Computed values

compound	space group	functional	bare plasma frequency ωpl [eV]	Fermi velocity vF (rms) [×10⁵ m/s]	λ × ρ0 [×10⁻¹⁶ Ω m²]	lowest Drude plasma frequency [eV]	maximum plasma frequency [eV]	ρλ product along the best axis [×10⁻¹⁶ Ω m²]
Ca2Pd6BAs	Pmmn, orthorhombic	r2SCAN	3.06	4.26	24.0	2.52	3.58	18.2
Hf3Rh2Al3	P-62m, hexagonal	r2SCAN	3.90	5.19	18.1	2.88	5.39	10.4
YbFe2Si2	I4/mmm, tetragonal	r2SCAN	3.28	2.77	13.6	3.01	3.42	12.9
La3Pt2Si4	C2/m	r2SCAN	2.70	3.77	27.5	2.04	3.16	21.3
Ba2MgZn3	Cmcm	r2SCAN	2.78	3.99	27.9	1.40	3.61	17.6
Hf2FeCo	P4/mmm, tetragonal	r2SCAN	4.90	5.86	12.2	4.87	4.95	11.7
ZrPt5Si	P4/mmm, tetragonal	r2SCAN	3.12	5.66	36.0	3.05	3.25	29.1
Ti2PdC	Cmcm, orthorhombic	r2SCAN	2.90	2.48	16.3	2.33	3.71	10.7
Ca2Pd3Sb4	I4/mmm	r2SCAN	3.78	5.32	20.2	1.67	4.47	14.7
ordered Mg0.5Zn0.5Zr	P4mm, tetragonal	r2SCAN	3.73	3.98	15.3	2.44	4.22	12.0
BaMg2PdZn	P4/mmm, tetragonal	r2SCAN	3.59	4.86	20.2	3.46	3.84	18.8
MgPt2Zn6	C2/m, monoclinic	r2SCAN	6.31	9.98	12.8	5.63	6.99	11.0
ordered LaRh2As0.5P1.5	P-4m2, tetragonal	r2SCAN	3.18	3.49	18.5	1.80	3.69	14.0
Y6PtSn2	P-62m, hexagonal	r2SCAN	2.33	3.30	32.2	1.28	3.61	14.3
Th3AuC	Cmcm, orthorhombic	r2SCAN	3.41	3.87	17.2	2.99	3.92	12.7
NbIrGa	P-62m, hexagonal	r2SCAN	3.46	4.33	18.9	2.63	4.71	10.5